With r2SCAN meta-GGA, we obtain for CaMg3GeN4 (space group I41/a) a formation enthalpy of -0.90 eV/atom.

Calculations on InB3P4 (space group P-4m2) with PBEsol+D3 (remark: doubtful: it includes the strain energy of another functional's geometry) yield a formation enthalpy of -0.16 eV/atom.

With r2SCAN+rVV10, we obtain for Al2Sn3N4 (space group P3m1) a formation enthalpy of -0.65 eV/atom.

With r2SCAN meta-GGA, we obtain for YbMo6S8 (space group R-3) a formation enthalpy of -1.04 eV/atom.

With r2SCAN+rVV10, we obtain for K2HgGeSe4 (space group I-42m) a formation enthalpy of -0.84 eV/atom.

Calculations on ScPd2In7 (space group I4/mmm) with SevenNet-0 (machine-learned potential) yield a formation enthalpy of -0.39 eV/atom.

Calculations on V2P (space group Pnnm) (no spin) with r2SCAN meta-GGA yield a formation enthalpy of -0.85 eV/atom.

With r2SCAN meta-GGA, we obtain for FeSn (space group Pmma) a formation enthalpy of 0.15 eV/atom.